First-principles data

At the r²SCAN level, NaBi3V2O10 in P1 shows a theoretical least direct gap with spin-orbit coupling of 2.85 eV.

According to r²SCAN, Sr6AgZn5 in Cmmm has a states at the Fermi level of 0.66 per eV per atom.

At the r²SCAN level, Pd5Sn2 in Cccm shows an electrons per atom (filled shells, Pd 4d) of 9.4, a band centre from the Fermi level (filled shells, Pd 4d) of -2.94 eV, an electrons per atom (filled shells, Sn 5s) of 1.4, a band centre from the Fermi level (filled shells, Sn 5s) of -7.92 eV, an electrons per atom (filled shells, Sn 5p) of 2.5 and a band centre from the Fermi level (filled shells, Sn 5p) of -3.96 eV.

At the r²SCAN with HSE06 band edges level, chlorine replacing oxygen in Sr6Al7O16F in I-42d (site 16e at 0.07 0.19 0.31, in the growth that favours it most) shows a formation energy with Fermi level in mid gap of 1.06 eV.

According to r²SCAN+rVV10, Sr2CaAl2As4 in C2/m has an elastic constant (C46) of -1.5 GPa.

At the r²SCAN level, Ni2VSe4 in C2/m shows an elastic constant (C11) of 114 GPa, an elastic constant (C12) of 44.3 GPa, an elastic constant (C13) of 40.4 GPa, an elastic constant (C22) of 139 GPa, an elastic constant (C23) of 56.0 GPa and an elastic constant (C33) of 152 GPa.

At the r²SCAN level, CuZn2MnS4 in I-42m shows an absorption of a small sphere in water (400 to 700 nm) of 2.8 μm²/μm³ and an absorption of a small sphere in water (700 to 1350 nm) of 16 μm²/μm³.

At the r²SCAN+rVV10 with HSE06 band edges level, As vacancy in chalcopyrite MgSnAs2 in I-42d shows a transition level above valence band (+1/0) of 0.50 eV, a transition level below conduction band (+1/0) of 0.80 eV, a transition level above valence band (0/-1) of 0.77 eV and a transition level below conduction band (0/-1) of 0.52 eV.

According to r²SCAN, YSc2HfS6 in R3 has a site moments (Y) of 0.05 μB and a site moments (Hf) of 0.13 μB.

According to r²SCAN + spin-orbit coupling, C4H12Cl3CuN2 in C2/c has a valence spin splitting of 0.00 meV, a valence spin splitting coefficient α of 0.00 eV Å, a conduction spin splitting of 0.00 meV and a conduction spin splitting coefficient α of 0.00 eV Å.

According to r²SCAN, Y3Ni3Zn8 in Immm has a colour CIELAB (L*) of 83, a colour CIELAB (a*) of 1, a colour CIELAB (b*) of 5 and a colour CIELAB (C*) of 5.

According to HSE06+D3, fluorite-type cobalt disilicide in Fm-3m has a formation energy of -0.41 eV per atom. In the lab, it shows a formation enthalpy of -103 kJ/mol.

At the r²SCAN+rVV10 level, C6H16N2O7P2Zn in P-1 shows an electron mass (at 10° from [110]) of 0.79 m_e, an electron mass (at 10° from the normal to the ab plane) of 1.1 m_e and an electron mass (at 16° from [1−10]) of 3.7 m_e.

According to r²SCAN, BaIr2Sn2 in P4/nmm has a field gradient Vzz (Ba) of 2.69 ×10²¹ V/m², a field gradient's asymmetry (Ba) of 0.00, a quadrupole coupling size (Ba) of 15.3 MHz and a highest NQR line (Ba) of 7.67 MHz.

According to r²SCAN, the (001) ZrNiSi surface in P4/nmm (12.7 Å film) has a density of states within about 0.2 eV of the Fermi level of 0.508 states/eV per atom.

At the HSE06 level, La2Rh2Ag in P2/m (-1.2% biaxial strain in the (001) plane) shows a theoretical band gap of 0.00 eV.